Ti<sub>4</sub>Co<sub>9</sub> [No. 166]; r2SCAN+SOC; spin part of the magnetisation: 0.79 T
SrMgUO5 [C2/c]; r2SCAN+SOC; spin-orbit-induced spin splitting in the valence band: 0.00 meV; valence-band spin-splitting coefficient α: 0.00 eV Å; magnitude of the conduction-band spin splitting: 0.00 meV; spin-splitting coefficient α<sub>CB</sub>: 0.00 eV Å
CoScVS4 [P4122]; r2SCAN+rVV10; D<sub>calc</sub>: 3.60 g/cc; formation energy ΔE<sub>cp</sub> relative to the most competing phases: 50 meV atom⁻¹; atomisation energy per atom: 5.12 eV/atom; total density of states (TDOS) at E<sub>F</sub>: 0.09 per eV per atom
BaCu(CO<sub>3</sub>)<sub>2</sub> [No. 2]; HSE06; calculated band gap E<sub>g</sub>: 3.94 eV
Ag2AuGe [F-43m]; r²SCAN; CIELAB lightness: 84; colour parameter a*: 0.00; b* value: 3; C* (CIELAB color): 3
LiZnBO<sub>3</sub> [No. 2]; r2SCAN+SOC; spin-orbit-induced spin splitting in the valence band: 0.00 meV; valence-band spin-splitting coefficient α: 0.00 eV Å; magnitude of the conduction-band spin splitting: 0.00 meV; spin-splitting coefficient α<sub>CB</sub>: 0.00 eV Å
Ba<sub>6</sub>Bi<sub>2</sub>PN [No. 14]; r2SCAN+rVV10; energy above hull (E<sub>hull</sub>): 60 meV atom⁻¹; atomisation energy per atom: 3.77 eV/atom; D<sub>calc</sub>: 5.59 g/cc; ΔE<sub>f</sub> with SOC: -1.087 eV/atom
Ba<sub>3</sub>Sr<sub>3</sub>P<sub>3</sub>ICl<sub>2</sub> [No. 8], (001) in-plane biaxial strain of -2.4%; PET-OMat-S (machine-learned potential); total energy per atom referenced to zero strain: 7.621 meV atom⁻¹; average in-plane stress (tensile positive): -1.468 GPa
PdV7Ge4 [P-3m1]; MACE-MPA-0 (machine-learned potential); formation energy from the elements: -0.25 eV/atom
Sr<sub>3</sub>N<sub>2</sub> [No. 167]; HSE06; calculated band gap E<sub>g</sub>: 1.04 eV
InMnSr₂Te₅ [Cmc2₁]; r2SCAN+rVV10; calculated band gap with SOC: 0.00 eV
CaZn<sub>4</sub>Si<sub>3</sub> [No. 123]; r²SCAN; electronic density of states at the Fermi level N(E<sub>F</sub>): 0.16 per eV per atom
MnAl [No. 123]; HSE06; DOS near E<sub>F</sub> (about ±0.2 eV): 0.318 states/eV per atom; spin polarization near E<sub>F</sub>: -55.66 %; largest atomic spin magnetic moment: 3.900 Bohr magnetons; vs experiment: MnAl (τ, P4/mmm): ordered moment = 1.94 μB (for Mn)
LaMnN3 [C2/m]; r²SCAN; energy above hull (E<sub>hull</sub>): 84 meV atom⁻¹; atomisation energy per atom: 5.15 eV/atom; D<sub>calc</sub>: 5.52 g/cc
InTcI<sub>6</sub> [No. 12]; r2SCAN+rVV10; energy above hull (E<sub>hull</sub>): 49 meV atom⁻¹; atomisation energy per atom: 2.61 eV/atom; D<sub>calc</sub>: 5.25 g/cc; ΔE<sub>f</sub> with SOC: -0.347 eV/atom
CsLiB2Cl8 [R-3]; r2SCAN+rVV10; Bader partial charge averaged over Cs sites: 0.88 e; Bader partial charge averaged over Li sites: 0.92 e; Bader partial charge averaged over B sites: 2.04 e; Bader partial charge averaged over Cl sites: -0.74 e
Cu<sub>2</sub>AuF<sub>8</sub> [No. 12]; r2SCAN+rVV10; magnetisation μ<sub>0M</sub>: 0.081 T
Sr<sub>3</sub>O(CO<sub>4</sub>) [No. 140], p-type conduction; r2SCAN+SOC; maximum S²σ/τ at 300 K: 17 ×10¹⁰ W/(m K² s); maximum S²σ/τ at 600 K: 44 ×10¹⁰ W/(m K² s); maximum S²σ/τ at 900 K: 54 ×10¹⁰ W/(m K² s)
Sc<sub>3</sub>Pd<sub>2</sub>Ga<sub>4</sub> [No. 12]; r²SCAN; hyperbolic bandwidth: 0.00 eV; avg. Im ε<sub>inter</sub> for λ from 800 to 2500 nm: 37
CaZnAl3 [I4mm]; the RPA on formation and cohesion (on r2SCAN's orbitals); formation energy from exact exchange plus RPA correlation (EXX+RPA): -0.27 eV/atom; cohesive energy in the random-phase approximation: 2.74 eV/atom
Ag<sub>5</sub>BS<sub>4</sub> [No. 59], for T = 300 K; r²SCAN; κ<sub>ph</sub> ∥ a: 0.86 W m-1 K-1; lattice thermal conductivity κ<sub>l</sub> in the b direction: 0.60 W m-1 K-1; lattice thermal conductivity along the c axis: 0.59 W m-1 K-1
CaHf(BO<sub>3</sub>)<sub>2</sub> [No. 148]; HSE06; calculated minimum direct band gap: 6.99 eV; calculated band gap with SOC: 6.97 eV
Fe<sub>3</sub>Rh<sub>2</sub>Pt [No. 123]; r²SCAN; d ln M/d ln V: 0.48; bulk modulus B: 212 GPa
V2O5 [Cc], V vacancy, site 4a at 0 0.13 0, in the growth that favours it most; r2SCAN with HSE06 band edges; defect formation energy ΔH<sub>D</sub>,q (q = +3, E<sub>F</sub> = E<sub>V</sub>): 0.02 eV; defect formation energy ΔH<sub>D</sub>,q (q = +2, E<sub>F</sub> = E<sub>V</sub>): 1.44 eV; defect formation energy ΔH<sub>D</sub>,q (q = 0, E<sub>F</sub> = E<sub>V</sub>): 5.34 eV; defect formation energy ΔH<sub>D</sub>,q (q = -1, E<sub>F</sub> = E<sub>V</sub>): 7.22 eV; defect formation energy ΔH<sub>D</sub>,q (q = -2, E<sub>F</sub> = E<sub>V</sub>): 9.78 eV; defect formation energy ΔH<sub>D</sub>,q (q = -3, E<sub>F</sub> = E<sub>V</sub>): 12.34 eV
AgBiOS [P4/nmm], electrons; r2SCAN+SOC (remark: The undoped crystal's own electrons and holes change the coefficient by 10 μV/K or more up to 10¹⁸ per cm³ at 900 K, and the second set's often at heavier doping and lower temperature too. Those values hang on the gap, and on giving electrons and holes the same relaxation time. r2SCAN usually makes a gap too narrow. HSE06 gives these bands a gap of 1.12 eV); maximum PF/τ at 300 K with a Seebeck coefficient of at least 100 μV/K in magnitude: 2.1 ×10¹⁰ W/(m K² s); maximum PF/τ at 600 K with a Seebeck coefficient of at least 100 μV/K in magnitude: 7.3 ×10¹⁰ W/(m K² s)
Ti<sub>4</sub>ZnAlO<sub>2</sub> [No. 187]; r²SCAN; G: 97.8 GPa; elastic modulus: 244 GPa; Poisson's coefficient ν: 0.25; D<sub>calc</sub>: 5.11 g/cc; bulk modulus B: 161 GPa; A<sub>U</sub>: 0.12
Cs3La2PuTe6 [C2/m]; r2SCAN+rVV10; calculated minimum direct band gap: 0.97 eV; calculated band gap with SOC: 0.83 eV
a-Se<sub>28</sub>Te<sub>28</sub>Sb<sub>24</sub>S<sub>20</sub>; r2SCAN+rVV10 (remark: a learned potential made the glass); material density: 5.02 g/cc
CaAu4Zn2Ga [R-3m]; r²SCAN; plasma frequency: 6.39 eV; RMS Fermi velocity: 9.47 ×10⁵ m/s; resistivity–mean free path product (ρλ): 11.9 ×10⁻¹⁶ Ω m²; ħω_p,min: 5.15 eV; ħω_p (max): 6.93 eV; ρ<sub>0λ</sub> along the best axis: 10.4 ×10⁻¹⁶ Ω m²
YFeB [No. 129]; r2SCAN+rVV10; magnetisation μ<sub>0M</sub>: 0.40 T; spin polarization at the Fermi level: -33 %
GaV<sub>3</sub>O<sub>9</sub> [No. 15]; r²SCAN; hole effective mass at 9° from the normal to the bc plane: 3.3 m_0; hole band mass in a direction inclined at 9° to [001]: 15 m_0; hole mass along the b-axis: 26 m_0
SrYAgSe<sub>2</sub>S [No. 63], for T = 300 K; r²SCAN; 3rd-order/2nd-order force ratio in percent for thermal displacements with classical statistics: 21; percent of heat-carrying phonon scattering due to four-phonon processes: 12; coherence contribution to lattice thermal conductivity in percent: 8